Computed values

According to DFT (PBEsol), PtSbAs [P213] has a conventional cell volume of 241.1 Å³ and a number of formula units Z of 4.
According to r2SCAN meta-GGA, GeMoO4 [Cmmm] has a conventional cell volume of 245.3 Å³ and a number of formula units Z of 4.